DFT results

[r2SCAN meta-GGA] HfCuBiS₄ (Imma, no. 74): lowest optical phonon at the zone centre (negative if imaginary) = 40.39 cm⁻¹, mean lattice thermal conductivity at 300 K = 2.107 W/(m K), mean lattice thermal conductivity at 300 K with a single isotope of each element = 2.110 W/(m K)
[GGA-PBEsol] CdCa₄SrS₆ (C2/m, no. 12): lowest optical phonon at the zone centre (negative if imaginary) = 63.78 cm⁻¹, mean electronic relative permittivity = 5.573, long-wavelength refractive index (mean over directions) = 2.361
[GGA-PBEsol] Sc₂GeMoO₈ (I4̄, no. 82): lowest optical phonon at the zone centre (negative if imaginary) = 121.9 cm⁻¹, mean electronic relative permittivity = 5.690, long-wavelength refractive index (mean over directions) = 2.385, birefringence (extraordinary less ordinary index) = -0.149
[HSE06 hybrid DFT] Ta2CoAl3 (R-3m), +1% uniaxial strain along [11-20]: lowest optical phonon at the zone centre (negative if imaginary) = 103.0 cm⁻¹